DFT results

| Compound | Symmetry | Functional | Remark | Result |
|---|---|---|---|---|
| ScHfGaGe3 | Amm2 | r2SCAN | - | B0 101 GPa |
| In7AlAs8 | F-43m | r2SCAN+rVV10 | without LO-TO splitting | top zone-centre optical mode 322 cm-1 |
| Gd3O7Os | Amm2 | r2SCAN | - | effective density of states in the valence band at 300 K 5.4e+20 cm^-3; ΔE to next VB (same spin) 0.13 eV; energy offset to the valence-band maximum of the other spin channel 0.03 eV |
| CrF3 | C2/m | r2SCAN + SOC | - | orbital moment per Cr atom (M ∥ a) -0.025 Bohr magnetons |